monoclinic Cu$_{3}$TeS$_{2}$ (C2/m, monoclinic) by r²SCAN → calculated bandgap energy 0.00 eV
Y6InGe2Se3 (C2/m) by r2SCAN+rVV10 → reflectivity at 450 nm 33 %, reflectivity at 550 nm 37 %, reflectivity at 633 nm 38 %, reflectivity at 650 nm 38 %
Tl2ScInBr6 (R-3) by r2SCAN+rVV10 → electron effective mass 1.00 m_e
tetragonal LaPdZnGe$_{2}$ (I$\bar{4}$m2, tetragonal) by r²SCAN → per-atom electron population of the occupied Zn(3d) states 9.9, occupied Zn 3d band centre relative to E$_{F}$ -7.77 eV, per-atom electron population of the occupied Ge(4s) states 1.4, occupied Ge 4s band centre relative to E$_{F}$ -9.06 eV, per-atom electron population of the occupied Ge(4p) states 3.1, occupied Ge 4p band centre relative to E$_{F}$ -3.21 eV